DFT results

Al₄NiCoPt₂ [P4mm, #99] | HSE12 | cell volume V (8 atoms) 102.5 Å³ | volume per atom 12.82 Å³
La2GeBr2 [R-3m] | LDA | cell volume V (hexagonal axes) 473.4 Å³ | number of atoms in the cell 15